## CdGeSe2 [No. 123]
MS2 results
cell volume: 88.57 Å³
number of atoms in the cell: 4

## Ru2Al3 [No. 139]
GGA-PBE results
cell volume: 138.1 Å³
number of formula units Z: 2